Q: What does HSE06 with spin–orbit coupling give for SrAgScS3 [P21/m]?
A: The equilibrium electron-hole pair density of the undoped crystal at 900 K is 3.8e+15 per cm³.

Q: What does r2SCAN give for MnFe2InC [C2/m]?
A: The elastic shear modulus is 82.2 GPa, the modulus of elasticity is 206 GPa, the Poisson ratio is 0.25, the crystallographic density Dx is 7.70 g/cc, the bulk modulus (K) is 137 GPa and the Ranganathan–Ostoja-Starzewski anisotropy index is 0.18.

Task: estimate the rVV10 result for TaNbPt2Se6Te2 [P3m1] (2 + 2 superlattice).
Answer: electronic density of states near the Fermi level (within about 0.4 eV) 0.402 states/eV per atom

Task: estimate the HSE06 result for Ca2ZnAsN [P21/m].
Answer: computed minimum direct band gap 1.58 eV, computed band gap including spin-orbit coupling 1.45 eV, crystallographic density Dx 3.94 g/cc and decomposition energy ΔEd (compound minus competing phases) -35 meV/atom

Q: What does r2SCAN give for Ca3Co4Ge4 [I-43m]?
A: The volume scaling exponent of the magnetic moment is 4.44 and the bulk modulus (K) is 82.9 GPa.

Task: estimate the r2SCAN result for Ba8PdAu2N [Cmmm].
Answer: colour parameter L* 71, redness (a*) 3, CIELAB b* 14 and C*ab 14

Q: What does r2SCAN give for Cu2ZrSeS2 [C2/m]?
A: The density-of-states mass of conduction electrons is 1.1 m_e, the effective density of states in the conduction band at 300 K is 3e+19 per cm³, the gap to the next-higher conduction band is 0.61 eV, the mh* is 0.94 m_e, the effective hole mass for density of states calculations is 1.4 m_e and the Nv at 300 K is 4.1e+19 per cm³.

Task: estimate the r2SCAN result for Al(SO4)F [C2/c].
Answer: F_vib(50 K) 99 meV/atom, F_vib(100 K) 98 meV/atom, F_vib(200 K) 93 meV/atom, F_vib(298 K) 82 meV/atom, F_vib(600 K) 17 meV/atom and F_vib(1000 K) -119 meV/atom

Q: What does r2SCAN give for Sc4InN5 [Immm] (remark: doubtful)?
A: The average κL at 300 K is 15.68 W/(m·K) and the Tr(κL)/3 at 300 K with zero isotopic mass variance is 15.69 W/(m·K).

Task: estimate the r2SCAN result for Th2Ni17-type Lu2Co17.
Answer: mean Lu Bader volume 13.6 Å3 and mean Co Bader volume 12.1 Å3

Task: estimate the r2SCAN+rVV10 result for RbLa2Br7 [Cmmm].
Answer: centre of gravity of the occupied Br 4p states with respect to the top of the valence band -1.67 eV

Task: estimate the r2SCAN shifted to the HSE06 gap result for Ba5Mo2N7 [P-1].
Answer: RI at 589 nm (vibration direction 42° from b) 2.49, refractive index n for 589 nm light polarised at 23° to the c axis 2.67 and refractive index at 589 nm for light polarized at 44° to a 2.82

Task: estimate the r2SCAN result for ordered In0.2Ga0.8As [Imm2].
Answer: computed energy band gap 0.63 eV
Experimentally, In0.2Ga0.8As (alloy, F-43m) has a band gap of 1.13 eV (film, 300 K, direct; epitaxial single crystal on (100) GaAs, n = 1e17-1e18 cm-3, electroreflectance).

Task: estimate the r2SCAN result for LaCoRhGa2 [P21/m].
Answer: g(EF) 0.58 per eV per atom

Task: estimate the r2SCAN+rVV10 with HSE06 band edges result for Sn incorporated on the Sb sublattice in ordered RbSbSe1.5S0.5 [P1] (site 1a at 0.73 0.26 0.47, in the growth that favours it most).
Answer: ΔHf (EF = E_VBM + Eg/2) 0.36 eV

Task: estimate the Boltzmann equation in PET-OMat, on a structure that the potential relaxed and DFT didn't result for LiFeO2 [I-42d] (temperature: 300).
Answer: isotropic average of the lattice thermal conductivity κl at 300 K from MLP-based BTE calculations 15.85 W/(m·K), highest principal lattice thermal conductivity at 300 K from the Peierls–Boltzmann equation with a machine-learned force field 18.85 W/(m·K), lattice contribution to the thermal conductivity at 300 K, minimized over direction (Boltzmann equation, ML interatomic potential) 14.35 W/(m·K), κL anisotropy (max/min) at 300 K from the phonon BTE with an ML potential 1.31, average isotopically pure lattice thermal conductivity at 300 K (BTE, machine-learning potential) 15.97 W/(m·K) and avg. phonon linewidth/frequency (300 K, BTE, ML potential) 1.23 %